strontium bismuth antimonide (SrBiSb) (space group P2$_1$/m) by r²SCAN+rVV10 -> ε′(633 nm) -3.1, ε$_2$ at 633 nm 20
tin antimonide (Sn$_3$Sb) (space group P4/mmm) by r²SCAN+rVV10 -> ε′(633 nm) -37, ε$_2$ at 633 nm 14
TiPtAl (space group P-62c) by r2SCAN -> ε′(633 nm) -1.0, ε$_2$ at 633 nm 28
TiVIr$_2$ intermetallic (space group P4/mmm) by r2SCAN -> ε′(633 nm) 15, ε$_2$ at 633 nm 29
Sn4SbTeSe2 (space group P2/m) by r²SCAN+rVV10 -> ε′(633 nm) -12, ε$_2$ at 633 nm 39
Sc$_3$Ag$_2$Sn intermetallic (space group Cmmm) by r2SCAN -> ε′(633 nm) 0.87, ε$_2$ at 633 nm 13
VRhIrGa intermetallic (space group I$\bar{4}$m2) by r2SCAN -> ε′(633 nm) 17, ε$_2$ at 633 nm 31
YSbS (space group P4/nmm) by r2SCAN -> ε′(633 nm) 1.3, ε$_2$ at 633 nm 6.3
LaCH (space group C2/m) by r2SCAN -> ε′(633 nm) -2.5, ε$_2$ at 633 nm 6.0
La$_5$Ru$_2$Pt intermetallic (space group I4/mcm) by r2SCAN -> ε′(633 nm) -4.8, ε$_2$ at 633 nm 24
Ra4AsBr4 (space group C2/m) by r²SCAN+rVV10 -> ε′(633 nm) 3.0, ε$_2$ at 633 nm 0.61
lithium iridium boride (LiIrB) (space group Fddd) by r2SCAN -> ε′(633 nm) 11, ε$_2$ at 633 nm 16
gadolinium tantalum silicide (GdTaSi) (space group P4/nmm) by r2SCAN -> ε′(633 nm) 9.2, ε$_2$ at 633 nm 19
Ba$_2$NiCuIn$_6$ intermetallic (space group R$\bar{3}$m) by r2SCAN -> ε′(633 nm) -15, ε$_2$ at 633 nm 24
VWAl (space group Cmcm) by r2SCAN -> ε′(633 nm) 5.2, ε$_2$ at 633 nm 29
Pd8B2As (space group C2/m) by r2SCAN -> ε′(633 nm) -0.66, ε$_2$ at 633 nm 16
Nb$_2$Ni$_3$Pt$_4$ intermetallic (space group C2/m) by r2SCAN -> ε′(633 nm) 8.6, ε$_2$ at 633 nm 32
CaIr$_3$Sn$_7$ intermetallic (space group R$\bar{3}$c) by r2SCAN -> ε′(633 nm) 9.0, ε$_2$ at 633 nm 24
Tm$_3$Ir$_3$Ga$_8$ intermetallic (space group Immm) by r2SCAN -> ε′(633 nm) 7.1, ε$_2$ at 633 nm 19
Mn$_3$Fe intermetallic (space group Cmcm) by r2SCAN -> ε′(633 nm) 2.6, ε$_2$ at 633 nm 27
ScAuGaAl intermetallic (space group Pmmm) by r2SCAN -> ε′(633 nm) -4.5, ε$_2$ at 633 nm 20
Mg$_2$AgZn intermetallic (space group Pmmm) by r2SCAN -> ε′(633 nm) -32, ε$_2$ at 633 nm 16
palladium gallium oxide (PdGaO$_2$) (space group R$\bar{3}$m) by r2SCAN -> ε′(633 nm) 2.4, ε$_2$ at 633 nm 3.7
Ca$_2$Ag$_4$Al$_5$ intermetallic (space group Fmmm) by r2SCAN -> ε′(633 nm) -5.0, ε$_2$ at 633 nm 20